DFT results

* B2 Ge1 Nb4 Sn1 (P-6m2), Sn_{Ge}^{0}, 32-atom host supercell: DFT (r2SCAN) mean outward displacement of first-shell atoms from the defect site 0.092 angstrom, largest host-atom relaxation distance 0.099 angstrom